DFT results

r2SCAN predicts that B2 Ca1 Co1 Ru1 in I-4m2 has a wavelength (dip in reflectance) of 440 nm and a reflectance (dip in reflectance) of 31 %. r2SCAN gives CsKPaF6 in P-31c an electron density of states mass of 0.52 m_e, an effective density of conduction states at 300 K of 9.4e+18 per cm³, a distance to the next conduction band of its spin of 0.20 eV, a distance to the conduction bottom of the other spin of 0.05 eV, a hole density of states mass of 28 m_e and an effective density of valence states at 300 K of 3.8e+21 per cm³. r2SCAN gives In4 Mg1 Sn4 in I4/mmm an interband ε2 (3 eV) of 6.9 and an interband ε2 (5 eV) of 1.3. PBEsol+DMFT at 600 K with a fixed double counting gives Fe7 Mn2 in P-3m1 a magnetic ions' share of the states at the poorer edge of the gap by DMFT, taken as 0 if there is no gap or a wide band sets it of 0.00 % and a mean lasting moment of the Mn atoms by DMFT of 3.08 μB.